DFT results

CaInOY2 in P4/mmm; LDA; conventional cell volume: 102.6 Å³; number of formula units Z: 1; volume per atom: 20.52 Å³
BaCuBi3 in Pm-3m; r2SCAN+rVV10; conventional cell volume: 155.2 Å³; number of atoms in the cell: 5; volume per atom: 31.04 Å³
Co4IrPd2PtSi4 in I-42m; r2SCAN; conventional cell volume: 325.4 Å³; number of atoms in the cell: 24
Bi2Ca5O2 in P4/mmm; HSE06; conventional cell volume: 218.3 Å³; number of formula units Z: 1; volume per atom: 24.26 Å³
Cu2PdPt5 in I4/mmm; r2SCAN+SOC; conventional cell volume (Z = 2): 229.7 Å³
FeTi4Zn in P4/mmm; PBEsol; conventional cell volume (6 atoms): 88.06 Å³; volume per atom: 14.68 Å³
Zr in Fm-3m; r2SCAN; conventional cell volume: 93.22 Å³; number of atoms in the cell: 4
CuPt-ordered InGaP2 in R3m; PET-OMat-S (machine-learned potential); conventional cell volume (hexagonal axes): 283.8 Å³; number of formula units Z: 3
Mg3ZnO4 in Cmmm; MACE-MPA-0 (machine-learned potential); conventional cell volume: 156.1 Å³; number of formula units Z: 2
AsBiSb2Sn2Zn2 in P1; SevenNet-l3i5 (machine-learned potential); conventional cell volume (8 atoms): 253.3 Å³
Ge3Pt6Si in C2/m; LDA; conventional cell volume: 310.7 Å³; number of formula units Z: 2; volume per atom: 15.53 Å³
AuBr4K5 in C2/m; PBEsol; conventional cell volume (20 atoms): 707.9 Å³